Calculated properties

| Crystal | Symmetry | System | Theory | Remark | Result |
|---|---|---|---|---|---|
| SrIn2P2 | P63/mmc | at 600 K | r2SCAN+rVV10 | - | median heat-carrier MFP 32 nm; median velocity of the phonons responsible for heat conduction 2.4 km/s; median relaxation time of heat-carrying phonons 16 ps |
| La3FeAl3Si2 | P31m | neutral Al vacancy, 27-atom cell, from the pure elements | MACE-MPA-0 (machine-learned potential) | - | defect formation enthalpy ΔH_f 1.7 eV |
| Gd3ScO | Pm-3m | -1.2% biaxial strain in the (001) plane | MACE-MPA-0 (machine-learned potential) | not the ground state | lowest zone-centre optic mode frequency (negative when imaginary) 84.44 1/cm |
| CaAg2Zn2 | I4/mmm | - | PET-MAD-S 1.6 (machine-learned potential) | - | C44 24.64 GPa; Poisson's ratio (Voigt–Reuss–Hill average) 0.395; longitudinal wave velocity of the polycrystalline aggregate 3.415 km/s; transverse elastic wave velocity in the polycrystal 1.423 km/s; Θ_D (elastic) 176.6 K |